Computed values

We ran PET-OMat-S (machine-learned potential) on CuV3N (No. 221) and found that its unit cell volume (5 atoms) is 59.22 Å³.
We ran r2SCAN+D4 on In3P2As (I-4m2) and found that its unit cell volume is 316.5 Å³, its number of formula units Z is 2 and its volume per atom is 26.38 Å³.
When Sb2OSSe (C2/m) is calculated with HSE06+D3(BJ), the unit cell volume (Z = 4) is 423.3 Å³.
We ran r2SCAN-L on BeMgSi2As4 (No. 82) and found that its unit cell volume (Z = 2) is 338.7 Å³.
We ran r2SCAN+rVV10 on PbF2 (No. 225) and found that its unit cell volume is 204.6 Å³, its number of formula units Z is 4 and its volume per atom is 17.05 Å³.
We ran r2SCAN on SnInRh2 (No. 123) and found that its unit cell volume (4 atoms) is 66.65 Å³ and its volume per atom is 16.66 Å³.
When ZnCuAgGeTe4 (No. 82) is calculated with r2SCAN+rVV10, the unit cell volume (Z = 2) is 453.8 Å³.
When Pd6NbTa (No. 11) is calculated with r2SCAN, the unit cell volume is 244.9 Å³ and the number of formula units Z is 2.